Computed values

According to r2SCAN + spin-orbit coupling, Sc$_{2}$Hf$_{2}$O$_{7}$ in C2/m has an energy separation of the spin-split valence bands of 0.00 meV, a spin-splitting parameter α of the valence band of 0.00 eV Å, a spin splitting of the conduction band of 0.00 meV and a coefficient α of the linear-in-k spin splitting in the conduction band of 0.00 eV Å.
At the r2SCAN + spin-orbit coupling level, AgAsBr$_{4}$ in C2/c shows an energy separation of the spin-split valence bands of 0.00 meV, a spin-splitting parameter α of the valence band of 0.00 eV Å, a spin splitting of the conduction band of 0.00 meV and a coefficient α of the linear-in-k spin splitting in the conduction band of 0.00 eV Å.